Task: estimate the hybrid DFT (HSE06) result for EuTi2Ir2 (I4/mmm, No. 139).
Answer: min. optical phonon freq. at Γ (imag. as negative) 92.50 cm⁻¹

Task: estimate the MACE-MPA-0 (machine-learned potential) result for ZrTiAs (I4/mmm, No. 139) (at 10 GPa).
Answer: min. optical phonon freq. at Γ (imag. as negative) 125.3 cm⁻¹

Task: estimate the DFT (r2SCAN) result for CsRbLi4BiSb (Pmm2, No. 25) (at 2 GPa).
Answer: min. optical phonon freq. at Γ (imag. as negative) 42.80 cm⁻¹

Task: estimate the MACE-MPA-0 (machine-learned potential) result for SrHg2In2 (I4/mmm) (on the lattice of SrHg2Al2).
Answer: min. optical phonon freq. at Γ (imag. as negative) 33.75 cm⁻¹